Simulation summary

## stannite-type Cu2CoSnS4
r2SCAN results
C_v(50 K): 52.8 J/(mol K)
C_v(100 K): 107.2 J/(mol K)
C_v(200 K): 163.2 J/(mol K)
C_v(298 K): 180.8 J/(mol K)
C_v(600 K): 194.4 J/(mol K)
C_v(1000 K): 197.6 J/(mol K)

## LiY2Ti2O5S2 (Immm)
r2SCAN results
C_v(50 K): 31 J/(mol K)
C_v(100 K): 102 J/(mol K)
C_v(200 K): 199 J/(mol K)
C_v(298 K): 244 J/(mol K)
C_v(600 K): 283 J/(mol K)
C_v(1000 K): 293 J/(mol K)

## Ca2(AsO4)Cl (Pbcm)
r2SCAN results
C_v(50 K): 28.8 J/(mol K)
C_v(100 K): 80.0 J/(mol K)
C_v(200 K): 132.8 J/(mol K)
C_v(298 K): 157.6 J/(mol K)
C_v(600 K): 184.8 J/(mol K)
C_v(1000 K): 193.6 J/(mol K)

## TiFeRuSn (F-43m)
r2SCAN results
C_v(50 K): 15.6 J/(mol K)
C_v(100 K): 52.4 J/(mol K)
C_v(200 K): 83.2 J/(mol K)
C_v(298 K): 92.0 J/(mol K)
C_v(600 K): 97.6 J/(mol K)
C_v(1000 K): 99.2 J/(mol K)

## Zr5Ga2C3 (R-3m)
r2SCAN results
C_v(50 K): 44 J/(mol K)
C_v(100 K): 108 J/(mol K)
C_v(200 K): 175 J/(mol K)
C_v(298 K): 207 J/(mol K)
C_v(600 K): 237 J/(mol K)
C_v(1000 K): 245 J/(mol K)

## Ni2In3 (P-3m1)
r2SCAN results
C_v(50 K): 45.0 J/(mol K)
C_v(100 K): 90.0 J/(mol K)
C_v(200 K): 114.0 J/(mol K)
C_v(298 K): 119.5 J/(mol K)
C_v(600 K): 123.5 J/(mol K)
C_v(1000 K): 124.5 J/(mol K)

## Rb2WO4 (C2/m)
r2SCAN results
C_v(50 K): 62.3 J/(mol K)
C_v(100 K): 95.9 J/(mol K)
C_v(200 K): 126.0 J/(mol K)
C_v(298 K): 141.4 J/(mol K)
C_v(600 K): 162.4 J/(mol K)
C_v(1000 K): 169.4 J/(mol K)

## Sc2RuAl3 (P63/mmc)
r2SCAN results
C_v(50 K): 22.8 J/(mol K)
C_v(100 K): 71.4 J/(mol K)
C_v(200 K): 118.8 J/(mol K)
C_v(298 K): 133.8 J/(mol K)
C_v(600 K): 145.8 J/(mol K)
C_v(1000 K): 148.2 J/(mol K)